BiInTeS2 [P2_1/m], F-for-Te substitution (F_{Te}), at the allowed chemical potentials that minimize its formation energy by r²SCAN+rVV10 with HSE06 band edges => formation energy with Fermi level in mid gap 0.33 eV
Ba2SrAs4 [Fdd2], Te-for-As substitution (Te_{As}), 16b site (0.09, 0.33, 1.0), under growth conditions most favorable to the defect by r²SCAN+rVV10 with HSE06 band edges => formation energy with Fermi level in mid gap 0.93 eV